We ran PBEsol on Sc2Hg2O in Fd-3m and found that its net magnetization is 0.0 μB/atom.

When Ca16HfGe15N32 in I-4 is calculated with r²SCANh, the net magnetization is 0.0 μB/atom.

We ran r²SCAN on Fe4Pt5Ga in P4/mmm and found that its net magnetization is 0.0 μB/atom.

We ran r²SCAN on TlPdPu2S4 in Cmcm and found that its net magnetization is 1.1 μB/atom.

When FrCrP2S7 in C2 is calculated with r²SCAN+rVV10, the net magnetization is 0.0 μB/atom.

We ran r²SCAN on ZrMn3Pt12 in P4/mmm and found that its net magnetization is 0.9 μB/atom.

When VSn3S7Se in P3m1 is calculated with HSE06+D3(BJ), the net magnetization is 0.1 μB/atom.

We ran r²SCAN+rVV10 on K4AgCl6 in P4/mnc and found that its net magnetization is 0.0 μB/atom.

We ran r²SCAN on Ni3GeO8 in R-3m and found that its net magnetization is 0.0 μB/atom.

When U2ReSi3 in P63/mmc is calculated with r²SCAN, the net magnetization is 0.5 μB/atom.

We ran r²SCAN on Fe2IrGa in P4/mmm and found that its net magnetization is 1.5 μB/atom.

We ran LDA on a MgCoAs(110) slab in Pnma (10.1 Å thick film) and found that its net magnetization is 0.1 μB/atom.

When Ba2YFeO5 in P21/c is calculated with r²SCAN+U, the net magnetization is 0.0 μB/atom.

When Hf3ZrO8 in P-1 is calculated with r²SCAN, the net magnetization is 0.0 μB/atom.

When AgTiVO5 in P21/c is calculated with r²SCAN, the net magnetization is 0.0 μB/atom.

We ran r²SCAN on NaCdZn2F8 in I-4 and found that its net magnetization is 0.1 μB/atom.

When LiBePO2F4 in Fdd2 is calculated with r²SCAN0, the net magnetization is 0.0 μB/atom.

When α-BiTaO4 is calculated with r²SCANh, the net magnetization is 0.0 μB/atom.

When RaSrCaFeSe6 in F-43m is calculated with r²SCAN, the net magnetization is 0.4 μB/atom.

We ran r²SCAN on BaCrHfO6 in P1 and found that its net magnetization is 0.0 μB/atom.

We ran PBEsol on a CrAl(010) slab in Pnma (4.1 Å thick film) (remark: doubtful) and found that its net magnetization is 0.1 μB/atom.

We ran WC on FeCoIn in I4mm and found that its net magnetization is 1.3 μB/atom.

We ran PBEsol+SOC on NdPt2 in Fd-3m and found that its net magnetization is 1.1 μB/atom. In the lab, NdPt2 (Fd-3m) shows a saturation moment per atom of 0.703 μB.

When La2MnAlO6 in P4/mmm is calculated with r²SCAN+U, the net magnetization is 0.0 μB/atom.

When Li29MgZnO(CN2)15(NH2) in Cm is calculated with r²SCAN+rVV10, the net magnetization is 0.0 μB/atom.

We ran LDA on Ti3Te4 in R-3m and found that its net magnetization is 0.3 μB/atom.

When CaLa3Zn2 in Pmc21 is calculated with r²SCAN, the net magnetization is 0.0 μB/atom.

When Sn4Se7 in C2 is calculated with vdW-DF3-opt2, the net magnetization is 0.0 μB/atom.

We ran r²SCAN on PdPo7O16 in C2 and found that its net magnetization is 0.0 μB/atom.

We ran r²SCAN+U on Cu3MoO5(SO4) in Pnma and found that its net magnetization is 0.0 μB/atom.

We ran r²SCAN on V3MoRu2 in P4/mmm and found that its net magnetization is 0.1 μB/atom.

When BeTe in F-43m is calculated with HSE06+D3, the net magnetization is 0.0 μB/atom.